First-principles data

| Formula | Symmetry | Theory | Result |
|---|---|---|---|
| Pd3AgZn12 | P4/mmm | DFT (r2SCAN) | unit cell volume (16 atoms) 225.4 Å³ |
| Cs₄AuLiAs₂ | No. 12 | DFT (r2SCAN) | unit cell volume 586.3 Å³; number of atoms in the cell 16 |
| PbCd₃S₂Te₂ | No. 156 | DFT (LDA) | unit cell volume (Z = 1) 243.4 Å³; volume per atom 30.43 Å³ |
| Ge₂Bi₂Se₅ | No. 8 | PET-OMat-S (machine-learned potential) | unit cell volume (18 atoms) 515.6 Å³ |
| SrP | No. 12 | DFT-PBEsol | unit cell volume 203.8 Å³; number of atoms in the cell 8 |
| Zn₅S₃Te₂ | No. 5 | Stillinger-Weber (force field) | unit cell volume 467.1 Å³; number of formula units Z 2 |
| ullmannite-type IrSbS | - | DFT-PBEsol | unit cell volume (12 atoms) 218.6 Å³ |
| SnGeS2 | Pm | DFT (LDA) | unit cell volume (4 atoms) 83.34 Å³ |
| GaSbO4 | C2/m | DFT (r2SCAN) | unit cell volume 298.7 Å³; number of atoms in the cell 24 |
| CsBiTe₂ | No. 166 | DFT-PBE | unit cell volume (hexagonal axes, Z = 3) 506.2 Å³ |
| IrPdSi | P4/nmm | DFT-PBEsol | unit cell volume (Z = 2) 83.89 Å³ |
| YAl3N4 | P3m1 | DFT-PBE | unit cell volume 99.25 Å³; number of atoms in the cell 8; volume per atom 12.41 Å³ |
| Ge₃Si₅ | No. 160 | hybrid DFT (HSE06) | unit cell volume (hexagonal axes) 505.9 Å³; number of atoms in the cell 24 |
| ZrTaAs | No. 139 | DFT (r2SCAN) | unit cell volume 220.8 Å³; number of atoms in the cell 12 |
| KPuO(AsO₄) | No. 15 | r²SCAN+U | unit cell volume 520.6 Å³; number of atoms in the cell 32 |
| HgTe | Pnma | r²SCAN+rVV10 | unit cell volume 263.7 Å³; number of atoms in the cell 8 |